Simulation summary

BaCaMgSb2 [Cmc21] by r2SCAN+rVV10 => isochoric molar heat capacity at 50 K 54.0 J/(mol K), isochoric molar heat capacity at 100 K 92.5 J/(mol K), isochoric molar heat capacity at 200 K 114.5 J/(mol K), isochoric molar heat capacity at 298 K 120.0 J/(mol K), isochoric molar heat capacity at 600 K 123.5 J/(mol K), isochoric molar heat capacity at 1000 K 124.5 J/(mol K)
amorphous 78.5HfO₂-10.5Y₂O₃-11SiO₂ (mol%) by r2SCAN+rVV10 (remark: a learned potential made the glass) => phonon entropy at 300 K 2.38 k_B per atom, zero-point energy 70.0 meV/atom